Computed values

[VASP (PBE)] TiN-gated 1.8 nm HfO2 on 0.4 nm SiO2 IL (Al ×1 in cap plane, N ×3 in O plane): threshold gate voltage = -0.163 V, log₁₀ J_g = -0.263 A/cm², Φ_m,eff = 4.03 eV